According to PBE, Cu (Fm-3m) has a conventional cell volume (4 atoms) of 47.94 Å³.